Simulation summary

When GeMgP₂ (No. 122) is calculated with DFT-HSE06, the hole Fermi surface complexity factor (HSE06) is 0.9, the smallest eigenvalue of the HSE06 hole effective mass tensor is 0.31 m0, the mh* in the heaviest direction (HSE06) is 0.57 m0, the min[E_VB1(k) − E_VB2(k)] for the top two valence bands near the VBM (HSE06) is 0.18 eV, the assured HSE06 complexity factor for holes is 0.9 and the assured DOS mass md* for holes from HSE06 is 0.42 m0.
We ran DFT-HSE06 on In₂MgSe₄ (No. 82) and found that its hole Fermi surface complexity factor (HSE06) is 2.1, its smallest eigenvalue of the HSE06 hole effective mass tensor is 0.97 m0, its mh* in the heaviest direction (HSE06) is 1.03 m0, its min[E_VB1(k) − E_VB2(k)] for the top two valence bands near the VBM (HSE06) is 0.00 eV, its assured HSE06 complexity factor for holes is 2.1 and its assured DOS mass md* for holes from HSE06 is 1.61 m0.